1. MnV$_5$Cl$_{12}$ (space group C2/m): Boltzmann equation in r2SCAN+U+rVV10 average phonon linewidth-to-frequency ratio at 300 K from the Boltzmann transport equation with r2SCAN+U 1.10 %
2. olivine-type LiScGeO$_4$: Boltzmann equation in r2SCAN+U average phonon linewidth-to-frequency ratio at 300 K from the Boltzmann transport equation with r2SCAN+U 12.43 %